DFT results

Ag2Ru in Fm-3m by PET-OMat-S (machine-learned potential) -> volume of the conventional unit cell 242.2 Å³, number of formula units Z 4
LiGaS2 (lithium gallium sulfide) in R3m by PBEsol -> volume of the conventional unit cell (hexagonal axes) 239.7 Å³, number of formula units Z 3